- Ag$_{4}$Zn$_{3}$Ga (P4/mmm, #123): DFT (r2SCAN) unscreened plasma energy of the conduction electrons 8.18 eV, lowest of the three principal unscreened plasma energies 7.67 eV, energy of the lowest-lying plasmon 10.72 eV, LSPR quality factor −ε′/ε″ (λ = 633 nm) 1.3, α$_{s}$ (opaque sample) 20 %, visible transmittance T$_{vis}$ at a film thickness of 10 nm 25 %
- Hg4Se3Te (P3m1): Stillinger-Weber (force field) mean atomic volume 29.5 Å³ per atom
- Sr$_{3}$In$_{11}$ (Immm, #71): DFT (r2SCAN) interband imaginary permittivity ε″ at 0.5 eV 96, interband imaginary permittivity ε″ at 0.75 eV 56, interband imaginary permittivity ε″ at 1 eV 39, interband imaginary permittivity ε″ at 1.25 eV 32, interband imaginary permittivity ε″ at 1.5 eV 30, interband imaginary permittivity ε″ at 2 eV 27
- La$_{5}$Gd$_{3}$O$_{12}$ (P1, #1): r2SCAN and HSE06 (remark: signs depend on the cell's orientation) piezoelectric constant e$_{21}$ -0.02 C m⁻², piezoelectric constant e$_{22}$ -0.03 C m⁻², piezoelectric constant e$_{23}$ -0.03 C m⁻², piezoelectric constant e$_{24}$ -0.02 C m⁻², piezoelectric constant e$_{25}$ -0.02 C m⁻², piezoelectric constant e$_{26}$ -0.02 C m⁻²
- Sr6In5Sn (Cmmm): DFT (r2SCAN) average net Bader charge per Sr atom 1.28 e, average net Bader charge per In atom -1.20 e, average net Bader charge per Sn atom -1.70 e
- RuRh (P$\bar{3}$m1, #164): DFT (r2SCAN) K$_{0}$ 306 GPa
- NiCuAuZn (Pmmm, #47): PBEsol with spin–orbit coupling electron–phonon coupling constant λ 0.13, relative contribution of the three lowest phonon branches to λ 37 %, superconducting critical temperature T$_{c}$ 0.00 K, T$_{c}$^aniso 0.00 K, electronic specific heat coefficient γ including electron-phonon enhancement 2.7 mJ/(K² mol of formula units), total density of states at E$_{F}$ (spin up + spin down) 0.25 per eV per atom
- PbP$_{2}$O$_{7}$ (P2$_{1}$, #4): r2SCAN shifted to the HSE06 gap refractive index n (λ → ∞) 1.73, optical dielectric constant 2.98, n at 589 nm 1.77, Δn(λ → ∞) 0.069, birefringence at 589 nm 0.087, constringence 24